First-principles data

Fe2VO4 (space group C2/m)
functional: r2SCAN+U
conventional cell volume: 301.0 Å³
number of atoms in the cell: 28

BiScBa₂N₆ (space group P4/mmm)
functional: hybrid DFT (HSE06)
conventional cell volume (10 atoms): 159.5 Å³

Cu₆SbSn (space group P-6m2)
functional: GAM
unit cell volume (Z = 1): 118.9 Å³

AlFe₅Ti₆ (space group Immm)
functional: EAM (force field)
unit cell volume: 348.1 Å³
number of formula units Z: 2

Hf₃Y₄ (space group I4/mmm)
functional: DFT (r2SCAN)
volume of the unit cell: 389.7 Å³
number of formula units Z: 2

RhBaRbF₆ (space group F-43m)
functional: PET-MAD-S 1.6 (machine-learned potential)
unit cell volume: 561.6 Å³
number of atoms in the cell: 36

RuRhCoAl3 (space group P3m1)
functional: MACE-MPA-0 (machine-learned potential)
unit-cell volume (6 atoms): 77.84 Å³

CoTcSc₂ (space group Fm-3m)
functional: DFT (r2SCAN)
cell volume: 261.9 Å³
number of formula units Z: 4

AlBr₂I (space group P6₃/mmc)
functional: PET-OMat-S (machine-learned potential)
volume of the unit cell: 264.3 Å³
number of atoms in the cell: 8

SnNi₆Y₁₂ (space group Im-3)
functional: DFT (r2SCAN)
unit cell volume: 922.6 Å³
number of atoms in the cell: 38
volume per atom: 24.28 Å³

PtBa₂O₂ (space group I4/mmm)
functional: DFT (r2SCAN)
unit cell volume (Z = 2): 203.2 Å³
volume per atom: 20.32 Å³

Zn₂OS (space group Pna2₁)
functional: r2SCAN+rVV10
unit-cell volume (Z = 4): 241.1 Å³

MoZr₇Ba₁₆O₃₂ (space group P4/mmm)
functional: r2SCAN0
conventional cell volume (Z = 1): 929.0 Å³

BeHg3O4 (space group I-42m)
functional: WC
cell volume V: 222.1 Å³
number of atoms in the cell: 16
volume per atom: 13.88 Å³

Cs2CaI4 (space group I4/mmm)
functional: DFT (r2SCAN)
cell volume V: 726.9 Å³
number of atoms in the cell: 14
volume per atom: 51.92 Å³

SnCd₃O (space group Pm-3m)
functional: hybrid DFT (HSE06)
unit cell volume (5 atoms): 102.0 Å³

Al₂Zn₁₀La (space group Fmmm)
functional: DFT (r2SCAN)
volume of the unit cell (Z = 4): 836.7 Å³

Co₂Rh₂Mo₃Ta (space group Fmm2)
functional: PET-OMat-S (machine-learned potential)
unit-cell volume: 453.3 Å³
number of atoms in the cell: 32
volume per atom: 14.17 Å³

W
functional: DFT (PBE)
unit cell volume: 32.27 Å³
number of atoms in the cell: 2
volume per atom: 16.14 Å³

AlB7N8 (space group Fmm2)
functional: PBE+D3(BJ)
conventional cell volume (Z = 4): 603.2 Å³

GaIn₃P₄ (space group P-43m)
functional: PET-OMAD-S (machine-learned potential)
conventional cell volume: 192.2 Å³
number of formula units Z: 1
volume per atom: 24.02 Å³

AlAg (space group Pmmn)
functional: RPBE
unit-cell volume (4 atoms): 69.36 Å³

CoGa2 (space group P4/mmm)
functional: hybrid DFT (HSE06)
conventional cell volume: 43.74 Å³
number of formula units Z: 1

NiSi₂ (space group I4/mmm)
functional: MACE-MPA-0 (machine-learned potential)
cell volume: 73.16 Å³
number of atoms in the cell: 6

TiNbCN (space group P3m1)
functional: revPBE
unit cell volume: 44.11 Å³
number of atoms in the cell: 4
volume per atom: 11.03 Å³

Mg2Zr2Ti (space group I4/mmm)
functional: PET-MAD-S 1.6 (machine-learned potential)
conventional cell volume (10 atoms): 217.7 Å³

VRu2Ga (space group P42/mmc)
functional: DFT (r2SCAN)
conventional cell volume (16 atoms): 214.4 Å³

PdNi₅Ti₂ (space group I4/mmm)
functional: EAM (force field)
unit cell volume: 209.2 Å³
number of formula units Z: 2

Ni₂FeMn₂ (space group C2/m)
functional: MEAM (force field)
unit cell volume: 117.6 Å³
number of formula units Z: 2

Ti₆P₂N (space group C2/m)
functional: DFT (r2SCAN)
unit cell volume: 248.8 Å³
number of formula units Z: 2

IrAuF₈ (space group C2)
functional: DFT (PBE)
unit cell volume: 362.4 Å³
number of atoms in the cell: 20
volume per atom: 18.12 Å³

Sn₂NbS₆ (space group C2/m)
functional: rev-vdW-DF2
conventional cell volume (18 atoms): 398.8 Å³